Simulation summary

| crystal | space group | method | remark | theoretical onset above band gap [eV] | onset of direct absorption at 10 per μm [eV] | direct absorption at 589 nm [per μm] | efficiency of an ideal solar cell 0.5 μm thick by direct absorption [%] |
|---|---|---|---|---|---|---|---|
| RaPb2Se3 | Immm | r²SCAN shifted to the HSE06 gap + spin-orbit coupling | - | 0.14 | 1.80 | 19 | 29.1 |
| o-SiP | - | r²SCAN+rVV10 shifted to the HSE06 gap | - | 0.72 | 3.13 | 0.16 | 11.5 |
| C10H12Br10S8 | P-1 | r²SCAN+rVV10 shifted to the HSE06 gap | - | 0.28 | 2.74 | 0.00 | 15.2 |
| Bi1 Cu1 La2 Se5 | Cmc21 | r²SCAN+rVV10 shifted to the HSE06 gap | - | 0.40 | 1.98 | 13 | 23.4 |
| TlBi2O4Br | P4/mmm | r²SCAN shifted to the HSE06 gap | - | 0.78 | 3.92 | 0.00 | 2.6 |
| Mn1 O24 P6 Ti5 | P1 | r²SCAN+U shifted to the HSE06 gap | - | 0.01 | 1.38 | 1.8 | 20.9 |
| Br2 H2 I2 Zr1 | C2/m | r²SCAN+rVV10 shifted to the HSE06 gap | - | 0.12 | 2.23 | 2.2 | 20.1 |
| At3 Ir1 | C2/m | r²SCAN+rVV10 shifted to the HSE06 gap | - | 0.27 | 2.21 | 5.4 | 19.7 |
| skutterudite Sn3Ir2Te3 | R-3 | r²SCAN+rVV10 shifted to the HSE06 gap | - | 0.12 | 2.13 | 9.1 | 29.0 |
| Br3 Nb1 Te1 | P2/c | r²SCAN+rVV10 shifted to the HSE06 gap | - | 0.24 | 2.66 | 5.4 | 23.1 |
| C12H8Cl2FeN4 | P21/c | r²SCAN+rVV10 shifted to the HSE06 gap | - | 0.00 | 2.33 | 0.00 | 16.2 |
| β-K2Te2 | P63/mmc | r²SCAN+rVV10 shifted to the HSE06 gap | - | 0.03 | 2.49 | 3.5 | 29.9 |
| Bi1 Er1 K2 Te4 | P2/m | r²SCAN+rVV10 shifted to the HSE06 gap | 4f levels left out | 0.05 | 2.62 | 0.00 | 16.3 |
| Po2 Rb1 Ti1 | C2/c | r²SCAN+rVV10 shifted to the HSE06 gap | - | 0.04 | 2.35 | 3.8 | 27.8 |
| Cd3 O6 Pu1 | R-3 | r²SCAN shifted to the HSE06 gap | - | 0.08 | 2.69 | 0.00 | 9.5 |
| Ge2 P4 Sr3 | P21/c | r²SCAN+rVV10 shifted to the HSE06 gap | - | 0.43 | 2.22 | 5.5 | 18.9 |